DFT results

Crystal	Symmetry	Case	Theory	Result
LaMgAu2Ga2	P-3m1	-	DFT (r2SCAN)	orbital-resolved DOS at E_F for La 5d (eV⁻¹ per La atom) 1.05; orbital-resolved DOS at E_F for La 4f (eV⁻¹ per La atom) 0.091; orbital-resolved DOS at E_F for Au 5d (eV⁻¹ per Au atom) 0.10; orbital-resolved DOS at E_F for Ga 4s (eV⁻¹ per Ga atom) 0.026; orbital-resolved DOS at E_F for Ga 4p (eV⁻¹ per Ga atom) 0.56
trigonal CuBiTe2	P3m1	-	hybrid DFT (HSE06)	theoretical minimum direct band gap 1.06 eV
monoclinic Ir8Rh2Fe	C2/m	-	DFT (r2SCAN)	highest spin moment in any atom-centred sphere 3.19 μB
Rh8Ag	I4/mmm	-	DFT (PBEsol)	D(E) averaged from about 0.2 eV below to about 0.2 eV above E_F 1.447 states/eV per atom
hexagonal RhAuSe2	P6_3/mmc	-	LAK	directional harmonic mean hole mass ⟨1/m_h*⟩⁻¹ 1.109 mₑ
triclinic AuGe12Si16P3	P1	-	DFT (r2SCAN)	ratio of bulk modulus to shear modulus 1.44; longitudinal sound velocity 6.42 km s⁻¹; transverse wave speed c_T 3.85 km s⁻¹; mean sound velocity v_m 4.26 km s⁻¹; T_Debye 460 K; minimum lattice thermal conductivity 1.0 W/m·K
HfTi6Sn	Amm2	-	DFT (r2SCAN)	E_form -0.10 eV atom⁻¹
monoclinic C10H2Ag4O8	P2_1/c	-	r2SCAN+rVV10 shifted to the HSE06 gap	threshold energy for direct absorption of 1 per micrometer 3.49 eV; theoretical blueshift of the absorption onset from the bandgap 0.12 eV; threshold energy for direct absorption of 10 per micrometer 3.59 eV; α_direct at λ = 589 nm 0.00 per μm; theoretical maximum power conversion efficiency of a 0.5 μm thick solar cell from direct absorption 1.3 %
tetragonal UNa2SiO6	P4_2/m	-	DFT (r2SCAN)	2p orbital population per O atom (occupied states) 4.8; occupied O 2p band center relative to the valence band maximum -2.23 eV
hexagonal MnNa2H9	P-62m	-	DFT (r2SCAN)	nearest-neighbour Mn–H distance 1.51 Å; nearest-neighbour Na–H distance 2.29 Å
rhombohedral CrNiF6	R-3	-	hybrid DFT (HSE06)	magnitude of the largest Ni magnetic moment within atomic spheres 1.77 μB; magnitude of the largest Cr magnetic moment within atomic spheres 1.63 μB
MnAuSn	F-43m	119Sn Mössbauer spectrum	DFT (r2SCAN)	Sn isomer shift relative to CaSnO3 or SnO2 1.80 mm/s; QS(Sn) 0.00 mm/s